formula & symmetry & theory & mean distance from Ag to its 4 nearest neighbours [Å] \\
\hline
CuAg3Zn2Si2S8 & P1, no. 1 & DFT-HSE06 & 2.545 \\